First-principles data

We ran r2SCAN+rVV10 on ordered CdSe0.75S0.25 (#31) and found that its m_h* along a is 0.99 m_0, its hole effective mass along [010] is 1.1 m_0 and its hole effective mass along c is 1.4 m_0.
We ran r²SCAN on the point defect Zr_Ta in MoWTaP3 (#146) (1 of 4 replaced) and found that its ΔE_sub is -0.59 eV.
We ran r2SCAN+rVV10 with HSE06 band edges on the cubic ThN(100)/orthorhombic Sr2Sn(100) interface (remark: this method failed a lab check: a barrier's change between two metals on one substrate) and found that its Schottky barrier Φ_n is -0.103 eV and its Schottky barrier Φ_p is 0.630 eV.
We ran PET-MAD-S 1.6 (machine-learned potential) on ordered MgSn0.5Ge0.5N2 (#82) and found that its enthalpy of formation is -0.62 eV atom⁻¹.
We ran r²SCAN on ordered Zr2Ga0.5Al0.5C (#187) and found that its plasma energy ħω_p is 3.83 eV, its Fermi-surface rms average of v_F is 5.71 ×10⁵ m/s, its figure of merit ρ_0λ is 20.0 ×10⁻¹⁶ Ω m², its smallest intraband plasma frequency is 1.65 eV, its maximum plasma energy ħω_p is 4.54 eV and its ρ_0λ along the best axis is 14.5 ×10⁻¹⁶ Ω m².
We ran PBEsol on B substituting for Al (site 3 of 3) in In2Ga2Al3N7 (Cm) (1 in 6) and found that its ΔE_sub is 2.38 eV.
When fcc Rh(100) grown on tetragonal BaSrTi2O6(110) [perovskite (100)] is calculated with r2SCAN+rVV10 (remark: this method failed a lab check: work of separation), the work of interfacial separation is 2.73 J/m².
When C16H20MnN10O4S2 (P-1) is calculated with r2SCAN+rVV10, the O–H nearest-neighbor distance is 0.97 Å, the N–H nearest-neighbor distance is 1.01 Å, the C–H nearest-neighbor distance is 1.08 Å, the C–N nearest-neighbor distance is 1.18 Å, the C–O nearest-neighbor distance is 1.25 Å and the d_NN(C–C) is 1.38 Å.